Within DD-RSH-CAM, a bismuth-site vacancy in Bi2OSr4 [I4/mmm, #139] (remark: By its imaginary polar vibration the perfect crystal would distort at 0 K, and these numbers are for the undistorted form) is found to have an ε(2+/+) − E_v of 0.58 eV, an E_c − ε(2+/+) of 0.94 eV, an ε(+/0) − E_v of 1.52 eV and a donor ionization energy (+/0) of 0.00 eV.

Br on Se's site in Sn2P2Se6 [P21/c] (site 4e at 0.1 0.19 0.94) was studied in DD-RSH-CAM, where its ε(+/-) − E_v equals 1.12 eV and its E_c − ε(+/-) equals 0.61 eV.